Computed values

DFT-LDA predicts that CH7N7O4 (Pc) (remark: doubtful) has an electron effective mass of 7.37 m_e.